Simulation summary

Formula, Space group, Functional, Remark, Magnetic moment [μB per formula unit]
Al2HgSe2, "P-6m2, #187", r2SCAN+rVV10, -, 0.00
gallium antimonate, "I4_1/a, #88", r²SCAN, -, 0.00
Mn5Ge2Si, "Cmcm, #63", r²SCAN, -, 14.75
CoCs2Cl6, "Fm-3m, #225", r2SCAN+U, -, 1.00
NaKTeO3, "R3c, #161", r2SCAN+rVV10, -, 0.00
Pd2PtFe3, "P4/mmm, #123", PBE, -, 9.85
Ni8La15O32, "Cm, #8", r²SCAN, the magnetic order is undecided, 9.00
Bi16Zr7SiO40, Cm, r²SCAN, -, 0.00
NiAs-type palladium antimonide, -, r2SCAN+rVV10, -, 0.00
gillardite (Cu3NiO6H6Cl2), -, r2SCAN+U, -, 0.00
MnCuRbS2, "I-4m2, #119", r²SCAN, -, 0.00
OsCs2O5, "Pnma, #62", PBEsol, -, 0.00